{"formula": "YBa2Sb2", "sg": "Ibam, No. 72", "xc": "r²SCAN+rVV10", "Ba-5d N(EF) per eV per Ba atom": 0.50, "Y-4d N(EF) per eV per Y atom": 0.72, "Sb-5s N(EF) per eV per Sb atom": 0.006, "Sb-5p N(EF) per eV per Sb atom": 0.051}
{"formula": "potassium graphite (KC8)", "xc": "DFT-r2SCAN", "C-2p N(EF) per eV per C atom": 0.19}
{"formula": "AlGa3Pd2Sc2", "sg": "Cm, No. 8", "xc": "DFT-r2SCAN", "Sc-3d N(EF) per eV per Sc atom": 0.77, "Pd-4d N(EF) per eV per Pd atom": 0.15, "Ga-4s N(EF) per eV per Ga atom": 0.024, "Ga-4p N(EF) per eV per Ga atom": 0.26, "Al-3p N(EF) per eV per Al atom": 0.25}
{"formula": "Ga4AuRhY2", "sg": "Amm2, No. 38", "xc": "DFT-r2SCAN", "Y-4d N(EF) per eV per Y atom": 0.60, "Rh-4d N(EF) per eV per Rh atom": 0.40, "Au-5d N(EF) per eV per Au atom": 0.076, "Ga-4s N(EF) per eV per Ga atom": 0.026, "Ga-4p N(EF) per eV per Ga atom": 0.25}
{"formula": "Sn3Pd4MgCa2", "sg": "P-4m2, No. 115", "xc": "DFT-r2SCAN", "Ca-3d N(EF) per eV per Ca atom": 0.43, "Pd-4d N(EF) per eV per Pd atom": 0.26, "Sn-5s N(EF) per eV per Sn atom": 0.046, "Sn-5p N(EF) per eV per Sn atom": 0.71}
{"formula": "Co2CaN2", "sg": "I4/mcm, No. 140", "xc": "DFT-r2SCAN", "Ca-3d N(EF) per eV per Ca atom": 0.087, "Co-3d N(EF) per eV per Co atom": 0.29, "N-2p N(EF) per eV per N atom": 0.090}
{"formula": "Ir2RhSc4", "sg": "R-3m, No. 166", "xc": "DFT-r2SCAN", "Sc-3d N(EF) per eV per Sc atom": 0.64, "Rh-4d N(EF) per eV per Rh atom": 0.10, "Ir-5d N(EF) per eV per Ir atom": 0.12}
{"formula": "In4Au2CaSr", "sg": "Amm2, No. 38", "xc": "DFT-r2SCAN", "Sr-4d N(EF) per eV per Sr atom": 0.35, "Ca-3d N(EF) per eV per Ca atom": 0.29, "Au-5d N(EF) per eV per Au atom": 0.049, "In-5s N(EF) per eV per In atom": 0.050, "In-5p N(EF) per eV per In atom": 0.29}
{"formula": "Y4GeS3", "sg": "R-3m, No. 166", "xc": "DFT-r2SCAN", "Y-4d N(EF) per eV per Y atom": 0.42, "Ge-4s N(EF) per eV per Ge atom": 0.002, "Ge-4p N(EF) per eV per Ge atom": 0.12, "S-3p N(EF) per eV per S atom": 0.052}
{"formula": "Cu4MgLa", "sg": "F-43m, No. 216", "xc": "DFT-r2SCAN", "La-5d N(EF) per eV per La atom": 0.81, "La-4f N(EF) per eV per La atom": 0.15, "Cu-3d N(EF) per eV per Cu atom": 0.12}
{"formula": "Ga2Ni2ScY", "sg": "P-3m1, No. 164", "xc": "DFT-r2SCAN", "Y-4d N(EF) per eV per Y atom": 0.58, "Sc-3d N(EF) per eV per Sc atom": 0.65, "Ni-3d N(EF) per eV per Ni atom": 0.53, "Ga-4s N(EF) per eV per Ga atom": 0.017, "Ga-4p N(EF) per eV per Ga atom": 0.64}
{"formula": "ZnNiTa", "sg": "Pmma, No. 51", "xc": "DFT-r2SCAN", "Ta-5d N(EF) per eV per Ta atom": 0.73, "Ni-3d N(EF) per eV per Ni atom": 0.31, "Zn-3d N(EF) per eV per Zn atom": 0.013}